{"formula": "Ba₄In₃Ge", "sg": "Pmm2, #25", "xc": "r2SCAN meta-GGA", "electron occupation of the 4s subshell per germanium atom": 1.6, "centroid of the occupied Ge 4s PDOS (EF = 0) [eV]": -7.67, "electron occupation of the 4p subshell per germanium atom": 3.7, "centroid of the occupied Ge 4p PDOS (EF = 0) [eV]": -1.36}
{"formula": "CuCoGaF₆", "sg": "P-31c, #163", "xc": "r²SCAN+U", "electron occupation of the 3d subshell per copper atom": 9.9, "band center ε_3d − E_VBM of occupied Cu states [eV]": -0.36, "electron occupation of the 3d subshell per cobalt atom": 7.1, "band center ε_3d − E_VBM of occupied Co states [eV]": -5.33, "electron occupation of the 4s subshell per gallium atom": 0.4, "band center ε_4s − E_VBM of occupied Ga states [eV]": -10.37}
{"formula": "K₃Ho₂YO₆", "sg": "C2/m, #12", "xc": "r2SCAN meta-GGA", "electron occupation of the 2p subshell per oxygen atom": 5.0, "band center ε_2p − E_VBM of occupied O states [eV]": -1.08}
{"formula": "Cu₂FeCrO₄", "sg": "P-3m1, #164", "xc": "r²SCAN+U", "electron occupation of the 3d subshell per copper atom": 9.6, "band center ε_3d − E_VBM of occupied Cu states [eV]": -1.57, "electron occupation of the 3d subshell per iron atom": 5.7, "band center ε_3d − E_VBM of occupied Fe states [eV]": -6.87, "electron occupation of the 3d subshell per chromium atom": 4.1, "band center ε_3d − E_VBM of occupied Cr states [eV]": -2.95}